Computed values

praseodymium samarium chloride PrSmCl₃ (space group C2/m) by r2SCAN+rVV10 shifted to the HSE06 gap => n(0) 2.81, ion-clamped dielectric constant 7.92, refractive index n (λ = 589 nm) 2.11, birefringence Δn at long wavelengths 0.287, refractive-index anisotropy at 589 nm 1.308, photon energy at which the direct absorption coefficient reaches 1 μm⁻¹ 1.12 eV
iron tin germanide Fe₆SnGe (space group P4/mmm) by r2SCAN+rVV10 => heat of formation 0.00 eV/atom
CrDyTeO₆ (space group P3̄1c) by r2SCAN+U (remark: 4f levels left out; 4f moments left out) => band gap pressure coefficient 20.7 meV/GPa, calculated band-gap deformation potential dE_g/d ln V -3.34 eV, volume scaling exponent of the magnetic moment 0.12, inverse volume compressibility 161 GPa
Al₂Ir₂CoMnV₂ (space group P4̄m2) by DFT (r2SCAN) => number of electrons in occupied 3d states per V atom 3.9, occupied V 3d band center relative to the Fermi level -2.62 eV, number of electrons in occupied 3d states per Mn atom 5.8, occupied Mn 3d band center relative to the Fermi level -2.59 eV, number of electrons in occupied 3d states per Co atom 7.8, occupied Co 3d band center relative to the Fermi level -2.44 eV
iron cobalt nickel boride Fe₃Co₄NiB₄ (space group Cm) by DFT (PBEsol) => DOS near E_F (about ±0.4 eV) 0.905 states/eV per atom, near-E_F spin polarization -39.94 %, maximum local spin moment 1.969 Bohr magnetons
palladium tin selenide PdSnSe₄ (space group P2/m) by r2SCAN+rVV10 => B_0 40 GPa
Sr2Sc2(B2O5)(BO3)2 (space group P-1), holes by HSE06 with spin–orbit coupling => Seebeck coefficient (1e+18 cm⁻³ doping, 600 K) 752 uV/K, Seebeck coefficient (1e+19 cm⁻³ doping, 600 K) 554 uV/K, Seebeck coefficient (1e+20 cm⁻³ doping, 600 K) 356 uV/K, Seebeck coefficient (1e+21 cm⁻³ doping, 600 K) 161 uV/K
cobalt iridium boride CoIr₆B₃ (space group P2₁/m) by DFT (r2SCAN) => mean Bader effective charge Q_B of Co 0.48 e, mean Bader effective charge Q_B of Ir -0.25 e, mean Bader effective charge Q_B of B 0.35 e
MnCrGeF6 (space group Cc) by r2SCAN+U => magnitude of the Cr quadrupole coupling constant 4.56 MHz, highest ν_NQR(Cr) 2.32 MHz, electric field gradient (EFG) V_zz at germanium nuclei -15.8 ×10²¹ V/m², η_Q(Ge) 0.12, magnitude of the Ge quadrupole coupling constant 74.9 MHz, highest ν_NQR(Ge) 12.5 MHz
hafnium titanium oxide Hf₃TiO₈ (space group P1̄), Nb substitutional on Hf, Wyckoff 2i, at 0.22 0.79 0.77 in direct coordinates by r2SCAN with HSE06 band edges => ZPL (h⁺ capture at q = 0) 3.71 eV, d_FC (hole capture, initial charge state 0) 0.47 eV, avg. phonon energy (h⁺ capture at q = 0) 83 meV, lower-bound Huang-Rhys factor for capture of a hole by the defect with charge 0 5.7, classical energy barrier for hole capture by multiphonon emission at charge 0 5.61 eV, PL peak position for radiative hole capture by the 0 charge state 3.24 eV
Pr₄Pd₁₀In₂₁ intermetallic (space group C2/m) by DFT (r2SCAN) => ρλ along the worst axis 64.7 ×10⁻¹⁶ Ω m²
Cu2O (space group Pn-3m) by the study of doping limits (r2SCAN, against HSE06's band edges) => p-type doping limit above the VBM -0.87 eV, n-type doping limit below the CBM 0.50 eV